First-principles data

1. SrNi2Sn2 (P4/nmm), (101) surface, ending in NiSn over NiSn and NiSn: r2SCAN work function 4.59 eV
2. Zr2Pd2Au (Cmcm), (100) surface: r2SCAN work function 4.71 eV